{"compound": "Ti2RhPd", "space_group": "No. 123", "method": "r2SCAN meta-GGA", "energy above hull [meV/atom]": 50, "cohesive energy [eV/atom]": 5.37, "states at Fermi level [per eV per atom]": 0.88, "unenhanced Sommerfeld coefficient [mJ/(mol K²)]": 8.28, "density [g/cm³]": 8.40}
{"compound": "V3As2", "space_group": "No. 83", "method": "PBEsol+DMFT", "electronic heat capacity coefficient γ [mJ/(mol K²)]": 22.580}
{"compound": "V4SbSe8", "space_group": "I-4m2", "method": "r2SCAN meta-GGA", "energy above hull [meV/atom]": 39, "cohesive energy [eV/atom]": 3.99, "states at Fermi level [per eV per atom]": 0.27, "unenhanced Sommerfeld coefficient [mJ/(mol K²)]": 8.3, "density [g/cm³]": 5.33, "formation energy with spin-orbit coupling [eV/atom]": -0.801}
{"compound": "RbCaH3", "space_group": "No. 221", "method": "r2SCAN meta-GGA", "vibrational entropy (50 K) [J/(mol K)]": 16.0, "vibrational entropy (100 K) [J/(mol K)]": 39.5, "vibrational entropy (200 K) [J/(mol K)]": 78.0, "vibrational entropy (298 K) [J/(mol K)]": 108.0, "vibrational entropy (600 K) [J/(mol K)]": 175.0, "vibrational entropy (1000 K) [J/(mol K)]": 232.5}
{"compound": "Sc5ZrCo4", "space_group": "No. 123", "method": "r2SCAN+DMFT at 600 K with a fixed double counting", "magnetic ions' share of the states at the poorer edge of the gap by DMFT, taken as 0 if there is no gap or a wide band sets it [%]": 0.00, "electronic heat capacity coefficient by DMFT [mJ/(mol K²)]": 27.3}
{"compound": "VPt9Zn2", "space_group": "No. 123", "method": "r2SCAN meta-GGA", "energy above hull [meV/atom]": 0.0, "cohesive energy [eV/atom]": 5.35, "states at Fermi level [per eV per atom]": 0.79, "unenhanced Sommerfeld coefficient [mJ/(mol K²)]": 22.4, "density [g/cm³]": 18.22, "formation energy with spin-orbit coupling [eV/atom]": -0.431}
{"compound": "TiWMoCo", "space_group": "No. 44", "system": "+1% uniaxial strain along [010], other dimensions held", "method": "PBEsol+DMFT", "electronic heat capacity coefficient γ [mJ/(mol K²)]": 15.892}
{"compound": "amorphous 52.2B2O3·21.7Li2O·26.1SiO2", "method": "r2SCAN+rVV10", "remark": "a learned potential made the glass", "vibrational entropy at 300 K [k_B per atom]": 1.59, "zero-point energy [meV/atom]": 116}
{"compound": "MnInGaS4", "space_group": "No. 160", "method": "r2SCAN+rVV10", "energy above hull [meV/atom]": 89, "cohesive energy [eV/atom]": 3.88, "states at Fermi level [per eV per atom]": 0.13, "unenhanced Sommerfeld coefficient [mJ/(mol K²)]": 2.24, "density [g/cm³]": 4.04}
{"compound": "FeCuAl", "space_group": "No. 129", "method": "r2SCAN, harmonic, at constant volume", "harmonic heat capacity at 298 K by r2SCAN [J/(mol K)]": 67.8}
{"compound": "CoCu2Al4", "space_group": "No. 8", "system": "(010) facet, 4.1 Å film", "method": "PBEsol+DMFT", "electronic heat capacity coefficient γ [mJ/(mol K²)]": 35.259}
{"compound": "Ca6Cu2Al", "space_group": "No. 71", "method": "r2SCAN meta-GGA", "energy above hull [meV/atom]": 39, "cohesive energy [eV/atom]": 2.75, "states at Fermi level [per eV per atom]": 0.69, "unenhanced Sommerfeld coefficient [mJ/(mol K²)]": 14.58, "density [g/cm³]": 2.48}
{"compound": "BaSrAs2", "space_group": "No. 189", "method": "r2SCAN+rVV10", "isochoric heat capacity (50 K) [J/(mol K)]": 47.2, "isochoric heat capacity (100 K) [J/(mol K)]": 79.2, "isochoric heat capacity (200 K) [J/(mol K)]": 93.6, "isochoric heat capacity (298 K) [J/(mol K)]": 96.8, "isochoric heat capacity (600 K) [J/(mol K)]": 99.2, "isochoric heat capacity (1000 K) [J/(mol K)]": 99.6}
{"compound": "Sr2Ru2CP2", "space_group": "No. 12", "system": "on the lattice of Sr2Fe2CP2", "method": "PBEsol+DMFT", "electronic heat capacity coefficient γ [mJ/(mol K²)]": 9.415}
{"compound": "AgAlTe2", "space_group": "I-42d", "method": "first-order quasi-harmonic phonons in HSE06 (with r2SCAN's k-mesh correction)", "Reuss bulk modulus at 300 K by HSE06 [GPa]": 43.7, "mean linear thermal expansion from 300 to 1000 K by HSE06 [10⁻⁶/K]": 9.2, "mean linear thermal expansion at 300 K by HSE06 [10⁻⁶/K]": 8.7, "mean Grüneisen parameter at 300 K by HSE06": 0.92, "heat capacity at constant pressure at 300 K by HSE06 [J/(mol K)]": 95.2, "thermal pressure coefficient at 300 K by HSE06 [MPa/K]": 1.16}
{"compound": "Ni2PdGe2", "space_group": "No. 71", "method": "r2SCAN meta-GGA", "energy above hull [meV/atom]": 107, "cohesive energy [eV/atom]": 4.49, "states at Fermi level [per eV per atom]": 0.41, "unenhanced Sommerfeld coefficient [mJ/(mol K²)]": 4.80, "density [g/cm³]": 9.08}